First-principles data

## InNi2MnN [P4/mmm, #123]
r2SCAN results
unit-cell volume: 59.80 Å³
number of atoms in the cell: 5

## SnSi2N4 [Imma]
PET-MAD-S 1.6+D3(BJ) (machine-learned potential) results
unit cell volume (Z = 4): 273.3 Å³